[r²SCAN, from the elastic constants] YCuTe2 (space group P2/m): longitudinal elastic wave velocity of the polycrystalline aggregate = 3.56 km s⁻¹, polycrystalline shear wave velocity vs = 1.91 km s⁻¹, elastic Debye temperature = 206 K
[the DFT code's r²SCAN, from the elastic constants] FeB-type LaCu: longitudinal elastic wave velocity of the polycrystalline aggregate = 3.23 km s⁻¹, polycrystalline shear wave velocity vs = 1.42 km s⁻¹, elastic Debye temperature = 160 K